Formula & Symmetry & Method & Remark & Result \\
\hline
ZrSiCSn & Pmm2, No. 25 & PET-OMat-S (machine-learned potential) & - & volume of the conventional unit cell (Z = 1) 75.37 Å³ \\
Nb3Pd2 & I4/mmm, No. 139 & HSEsol & - & cell volume 159.9 Å³; number of atoms in the cell 10 \\
Pb6CdSTe6 & R3m & r²SCAN & - & cell volume V (hexagonal axes) 1368 Å³; number of formula units Z 3 \\
MnSi & P4/mmm & r²SCAN & - & unit cell volume (2 atoms) 22.24 Å³ \\
YGaTe2H2 & Pmm2, No. 25 & PBEsol & - & unit cell volume 114.2 Å³; number of formula units Z 1; volume per atom 19.04 Å³ \\
V3Fe3Sn2 & P-6m2, No. 187 & PET-OMat-S (machine-learned potential) & - & unit-cell volume 117.6 Å³; number of formula units Z 1; volume per atom 14.70 Å³ \\
MgTi2B6 & P6/mmm, No. 191 & PBEsol & - & cell volume V (9 atoms) 77.82 Å³ \\
SrCaAgP & F-43m, No. 216 & HSE06 & - & unit cell volume (16 atoms) 404.6 Å³ \\
Mo2SiSe2S4 & P-3m1, No. 164 & r²SCAN+rVV10 & - & volume of the unit cell (9 atoms) 170.5 Å³ \\
Ba3NBi & P63/mmc & HISS & - & volume of the unit cell (10 atoms) 341.6 Å³; volume per atom 34.16 Å³ \\
SnGe4Si & P3m1, No. 156 & MACE-MPA-0 (machine-learned potential) & - & volume of the conventional unit cell (Z = 2) 296.5 Å³; volume per atom 24.71 Å³ \\
α-Sn & - & SCAN & - & cell volume (8 atoms) 278.9 Å³ \\
WAlO4 & C2/m, No. 12 & LDA & - & unit cell volume 232.1 Å³; number of formula units Z 4; volume per atom 9.672 Å³ \\
ZrMo2O8 & C2/c & r²SCANh & - & volume of the conventional unit cell (Z = 4) 571.1 Å³; volume per atom 12.98 Å³ \\
MgZn2-type UNi2 & - & r²SCAN & - & unit cell volume (12 atoms) 171.2 Å³ \\
NaW7 & P-4m2, No. 115 & PET-OMAD-S (machine-learned potential) & - & unit-cell volume (Z = 1) 127.9 Å³; volume per atom 15.99 Å³ \\
BN & P-6m2, No. 187 & rev-vdW-DF2 & - & volume of the unit cell (Z = 2) 35.36 Å³ \\
Cs2SnGeI6 & Amm2 & r²SCAN+rVV10 & - & volume of the conventional unit cell 891.6 Å³; number of formula units Z 2 \\
Rb3PdCoO4 & Cmcm, No. 63 & PBE+U & - & unit cell volume (36 atoms) 697.7 Å³ \\
MnP2O6 & C2/c & r²SCAN+U & - & volume of the conventional unit cell 915.1 Å³; number of formula units Z 8 \\
GaIn3P3As & Pm & MACE-MPA-0+D3(BJ) (machine-learned potential) & - & cell volume 201.1 Å³; number of formula units Z 1 \\
MnFe2Ge & Fm-3m & PET-OMat-S (machine-learned potential) & not the ground state & unit cell volume 183.3 Å³; number of formula units Z 4 \\
BaLi4Se3 & Cmcm, No. 63 & PBEsol & - & volume of the unit cell (32 atoms) 676.8 Å³; volume per atom 21.15 Å³ \\
AuGaTe2 & I-42d & vdW-DF2 & - & cell volume 553.4 Å³; number of formula units Z 4 \\